Simulation summary

As measured, CuB2O4 (I-42d) has a = 11.506, c = 5.644 Å (tetragonal). According to PBE0, santarosaite (CuB₂O₄) has a lattice constant a of 11.477 Å and a length of lattice vector c of 5.626 Å.

At the HSE06 hybrid DFT level, Zn₄SSe₃ in P3m1 (at p = 4.5 GPa) shows a minimum optical phonon frequency ω_min at the Γ point (imaginary modes negative) of 42.10 cm⁻¹.

According to r2SCAN+rVV10, Ti (0001) deposited on Al₄CO₄ (110), fit 2 has a closest atomic contact across the interface of 1.98 Å and a potential step due to the interface dipole of 0.304 eV.

At the RPA@PBEsol level, FeCu₂Pt in P4/mmm (remark: doubtful: it includes the strain energy of another functional's geometry) shows an E_mix (ref. Fe₃Pt and Cu₃Pt, both Pm-3m) of 43.26 meV per atom.

At the r2SCAN meta-GGA level, LaVSn₃ in P6₃/mmc shows a density of states at the Fermi energy of 0.064 per eV per atom.

At the r2SCAN+rVV10 level, RhVS3 in Pna21 shows a max. atomic moment of 1.66 μB, a saturation magnetic polarisation Js of 0.29 T and an energetic preference for ferromagnetism over the lowest-lying alternative ordering of 6 meV per magnetic atom.

According to HSE06+D3, a two-dimensional (2D) nanosheet of Pb₂CdI₆ in P-31m (1L) has a surface ionisation energy of 6.84 eV.

At the r2SCAN+rVV10 level, SrSb2F12 in C2 shows an elastic constant C46 of -4.8 GPa.

According to r2SCAN meta-GGA, the Ge 3d core level of Cu4FeGe2S7 in C2 (reference: germanium, in space group 227) has a VBM-referenced binding energy (BE) of 30.39 eV, a binding energy shift ΔEB of 1.03 eV, an initial-state contribution to the binding energy shift of 1.05 eV and a final-state contribution to the core-level shift of -0.02 eV.

At the HSE06 hybrid DFT level, Sr₃Al₂P₄(101) in C2/c (top layer Al, then P, from the bulk band edges) shows a surface ionisation energy of 4.06 eV.

According to r2SCAN+rVV10, Cs₃AgMg₂Br₉ in P-3m1 has an atomic volume of 31.0 Å3/atom.

According to r2SCAN+D4, HfTa₂Te₆ in P-31m has a sliding barrier ΔE_slide of 2.22 meV/Å² and a sliding barrier ΔE_slide (larger value if there are two inequivalent gaps) of 2.22 meV/Å².